Ta3Ru4Ti (I4/mmm) by DFT-r2SCAN => mean density of states in a window of roughly ±0.2 eV centred on E$_F$ 0.833 states/eV per atom, modulus of rigidity (Hill average) 95.63 GPa, E$_{VRH}$ 255.6 GPa, C$_{11}$ 382.1 GPa, C$_{12}$ 216.0 GPa, C$_{13}$ 197.8 GPa
LuY$_2$LaO$_6$ (P3m1, No. 156), -1.5% (0001) biaxial strain, out-of-plane dimension fixed by DFT-PBEsol => strain energy 7.783 meV/atom, mean in-plane normal stress in the tension-positive convention -6.262 GPa
Ga$_3$In$_2$As$_4$Sb (R3m, No. 160) by DFT-r2SCAN => lowest zone-center optical phonon frequency (negative if imaginary) 34.72 1/cm
Ga$_2$Fe$_3$Si$_3$ (P$\bar{1}$, No. 2) by DFT-r2SCAN => average net Bader charge per Fe atom -0.40 e, average net Bader charge per Ga atom 0.32 e, average net Bader charge per Si atom 0.19 e
AgPdLaMg(11$\bar{2}$0) surface (R3m, No. 160), slab thickness = 9.3 Å by DFT-HSE06 => calculated band gap 0.00 eV
La6TeO12 (R-3) by DFT-HSE06 => ε$_∞$ 3.83, index of refraction 1.96, n$_{max}$ − n$_{min}$ 0.017, optical reflectivity at photon energies below E$_g$ 0.105, electronic polarizability α$_e$ 35.6 Å³ per formula unit
a-Ta–Ni (73 at.% Ta and 27 at.% Ni) by DFT-r2SCAN (remark: a learned potential made the glass; some cells are partly ordered) => mass density (ρ) 15.1 g/cm^3
AlGdO$_3$ perovskite(100) surface, slab thickness = 10.6 Å by DFT-PBEsol => surface EA 3.23 eV
AlCo$_3$Mn$_2$ (Cmmm, No. 65) by DFT-r2SCAN => atomic volume 11.4 Å^3/atom
RhPtW$_6$ (P4/mmm, No. 123), 4.5 GPa by r²SCAN+rVV10 => calculated band gap 0.00 eV
Ca$_4$SbNTe (Cmcm, No. 63) by r²SCAN+rVV10 => number of electrons in occupied 5s states per Te atom 1.8, normalized first moment of the occupied Te 5s projected density of states about the VBM -11.42 eV, number of electrons in occupied 5p states per Te atom 5.3, normalized first moment of the occupied Te 5p projected density of states about the VBM -3.10 eV
LaBiCu2O2S2 (P4mm) by r²SCAN + spin-orbit coupling => hole-band spin splitting 0.00 meV, SOC-induced conduction-band spin splitting 0.00 meV, spin-splitting coefficient α for conduction electrons 0.08 eV Å